Calculations on ZrTaRu2 (P4/mmm) with TM yield a volume of the unit cell of 65.63 Å³ and a number of atoms in the cell of 4. With DFT-PBEsol, we obtain for CsLiZrF6 (P312) a volume of the unit cell of 165.8 Å³ and a number of formula units Z of 1. With hybrid DFT (HSE06), we obtain for WPt4 (I4/m) a unit cell volume of 150.7 Å³ and a number of atoms in the cell of 10. With DFT-PBEsol, we obtain for TaVN2 (Imm2) a unit-cell volume of 76.62 Å³ and a number of formula units Z of 2. With PBEsol0, we obtain for Rb4STe (R-3m) a unit cell volume (hexagonal axes) of 784.5 Å³ and a number of formula units Z of 3. Calculations on face-centered cubic cobalt with DFT (LDA) yield a unit-cell volume (4 atoms) of 40.54 Å³ and a volume per atom of 10.14 Å³. Calculations on β-gallium oxide with BEEF-vdW yield a unit cell volume of 222.0 Å³ and a number of formula units Z of 4. Calculations on SrNiAuCd (R3m) with DFT (r2SCAN) yield a volume of the conventional unit cell (hexagonal axes) of 281.3 Å³, a number of formula units Z of 3 and a volume per atom of 23.44 Å³. Calculations on AgAuZnGeTe4 (I-4) with DFT-PBEsol yield a volume of the unit cell of 471.3 Å³ and a number of formula units Z of 2. Calculations on HfPdAgAl (F-43m) with HISS+SOC yield a unit cell volume (16 atoms) of 270.7 Å³. Calculations on calcium perrhenate (CaRe2O8) (P-3m1) with r²SCAN+rVV10 yield a cell volume (Z = 1) of 169.8 Å³. Calculations on CuTiRuO6 (Cmmm) with DFT (r2SCAN) yield a unit cell volume of 367.9 Å³ and a number of formula units Z of 4.